## LaCuZnAl₂ (space group No. 44)
r²SCAN results
interband imaginary permittivity ε″ at 0.5 eV: 50
interband imaginary permittivity ε″ at 0.75 eV: 38
interband imaginary permittivity ε″ at 1 eV: 27
interband imaginary permittivity ε″ at 1.25 eV: 22
interband imaginary permittivity ε″ at 1.5 eV: 21
interband imaginary permittivity ε″ at 2 eV: 21

## Ni₂Si (100) (Pnma)/Sb₂Se₃ (101) (Pnma)
r2SCAN+rVV10 with HSE06 band edges results
remark: this method failed a lab check: a barrier's change between two metals on one substrate
Schottky barrier to the conduction band: 0.552 eV
Schottky barrier to the valence band: 0.789 eV

## Cs₂PbZn₂Te₄ (space group No. 12)
HSE results
calculated energy band gap: 1.40 eV

## Co₂GeO₅ (space group No. 5), no spin
r2SCAN+U results
theoretical density: 5.19 g cm⁻³

## Ba₂PtHfO₆ (space group No. 225), at 600 K
r²SCAN results
phonon frequency below which 50% of the heat is carried for a grain size of 100 nm: 89 cm-1
phonon frequency below which 90% of the heat is carried for a grain size of 100 nm: 277 cm-1

## KSr₄Sb₃O₁₂ (space group No. 229)
r2SCAN shifted to the HSE06 gap results
RI (long-wavelength limit): 1.87
ε∞: 3.52
real part of the complex refractive index at 589 nm: 1.91
Abbe number: 40
optical absorption edge at 1 μm⁻¹ (direct transitions only): 5.03 eV
calculated energy difference ΔE (absorption onset minus band gap): 0.84 eV

## a-O-Si (33.3 at.% Si, balance O), point defect Nb_{Si}, mean over sites
HSE results
remark: this method failed its lab check; a learned potential made the glass; HSE06 spreads holes too much in silica
(+/0) charge transition level above the VBM: 4.22 eV
(+/0) charge transition level below the CBM: 3.28 eV
(0/-) charge transition level above the VBM: 6.35 eV
(0/-) charge transition level below the CBM: 1.14 eV

## SbP₃Se₉ (space group No. 9)
r2SCAN+rVV10 results
mh* (10° from c): 1.7 m_0
mh* (∥ b): 2.4 m_0
hole effective mass mh* at 10° from the (100) normal: 3.2 m_0

## CGe₆Si (space group No. 156)
r²SCAN results
calculated energy band gap: 0.00 eV

## CoNi₃Au₂Cu₂N₂ (space group No. 69)
r²SCAN results
N(E) within ~0.4 eV of EF: 0.501 states/eV per atom
spin polarization near EF: -33.21 %
maximum spin magnetic moment on a single atom: 1.713 μ_B
mixing energy relative to Ni₂AuCuN and Co₂AuCuN in the P4/mmm structure: 5.573 meV atom⁻¹

## Ni6BP2 (space group P-62m)
r²SCAN results
superconducting transition temperature for μ* = 0.10: 0.00 K
superconducting transition temperature for μ* = 0.16: 0.00 K

## Ti₃Ir₂NiAl₃ (space group No. 189)
MACE-MPA-0 (machine-learned potential) results
frequency of the lowest Γ-point optical mode (negative values denote imaginary frequencies): 67.61 cm-1

## SO₂ (space group No. 4), at 0.5 GPa
HSE06+BSE results
lowest direct exciton binding energy: 3.675 eV
first bright exciton energy EX: 1.243 eV

## C₉H₁₄CdN₃NaO₁₀ (space group No. 2)
r2SCAN+rVV10 results
electron effective mass at 2° from the a axis: 4.9 m_0
electron effective mass at 8° from the normal to the ac plane: 45 m_0

## LuSiO (space group R-3m)
MS1 results
me*: 0.89 m_0

## ordered Cs₀.₈Rb₀.₂Cl (space group No. 139)
r2SCAN+rVV10 results
energy above the hull (EAH): 38 meV atom⁻¹
atomization energy per atom: 3.34 eV atom⁻¹
theoretical density: 3.27 g cm⁻³